Computed values

crystal; space group; system; theory; theoretical band gap [eV]
Mn2Fe2Ni; I4mm; +1% uniaxial strain along [001]; DFT-LDA; 0.0